Within PET-OMAD-S (machine-learned potential), MoSiC2 (space group No. 186) is found to have a cell volume (8 atoms) of 91.54 Å³. Within PBEsol+D3(BJ), C (space group Fd-3m) is found to have a unit-cell volume (8 atoms) of 44.50 Å³. GaPdMn2N (space group P4/mmm) was studied in PET-OMat-S (machine-learned potential) (remark: not the ground state), where its unit cell volume equals 64.14 Å³ and its number of formula units Z equals 1. V6Mo3C8 (space group No. 193) was studied in DFT-r2SCAN, where its cell volume (34 atoms) equals 339.7 Å³ and its volume per atom equals 9.990 Å³.